| compound | symmetry | system | functional | result |
|---|---|---|---|---|
| Pt₂MnSe₆ | #162 | - | r2SCAN+rVV10 | bulk modulus B 43 GPa |
| La₂C₂Bi | #15 | - | r2SCAN | N_5d(EF) of La in states/(eV·La atom) 0.58; N_4f(EF) of La in states/(eV·La atom) 0.13; N_2p(EF) of C in states/(eV·C atom) 0.26; N_6s(EF) of Bi in states/(eV·Bi atom) 0.005; N_6p(EF) of Bi in states/(eV·Bi atom) 0.28 |
| Ga₄In₃P₃Sb₄ | #160 | at p = 4 GPa | PBEsol | volume per atom 25.6 Å^3/atom |
| (NH4)2CrF5·6H2O | P-3c1 | - | r2SCAN+U+rVV10 | Cr NQCC (absolute value) 2.09 MHz; highest nuclear quadrupole resonance frequency of chromium 1.04 MHz; Vzz(O) -11.6 ×10²¹ V/m²; ηQ(O) 0.55; O NQCC (absolute value) 7.18 MHz; highest nuclear quadrupole resonance frequency of oxygen 2.05 MHz |
| C₁₄H₁₂CaN₂O₁₀ | #2 | - | r2SCAN+rVV10 | electron effective mass 16.00 mₑ |
| SrZnIn | P63/mmc | - | r2SCAN | Vzz(Sr) 0.47 ×10²¹ V/m²; ηQ(Sr) 0.00; Sr NQCC (absolute value) 3.46 MHz; highest nuclear quadrupole resonance frequency of strontium 0.576 MHz; Vzz(Zn) 7.86 ×10²¹ V/m²; ηQ(Zn) 0.00 |
| C22H28Br2N4O2PtS2 | P-1 | - | r2SCAN+rVV10 | effective mass of electrons at an angle of 11° to the normal of the (100) plane 2.2 mₑ; electron effective mass along a direction 19° from [011] 5.2 mₑ; electron effective mass at 19° from the b axis 20 mₑ |
| SnCu₂Tl₂S₄ | #72 | - | B3LYP | heat of formation -0.43 eV per atom |
| Lu-123 (Cu₃LuBa₂O₇) | - | - | HSE06 | magnitude of the largest Cu magnetic moment within atomic spheres 0.66 Bohr magnetons |
| AlSr₃SbO₇ | #107 | - | r2SCAN | bulk modulus (K) 114 GPa |
| InPd₂F₇ | #18 | - | r2SCAN | heat of formation -1.96 eV per atom |
| TiTe₂ | #166 | - | r2SCAN+rVV10 | interlayer slip barrier per unit area 3.33 meV/Å²; interlayer sliding barrier (at the harder gap if there are two) 3.33 meV/Å² |